DFT results

According to HISS, TlUF6 (R-3) has a conventional cell volume (hexagonal axes, 24 atoms) of 458.0 Å³.
At the r2SCAN level, MgPdCuGe (F-43m) shows a conventional cell volume of 234.2 Å³ and a number of atoms in the cell of 16.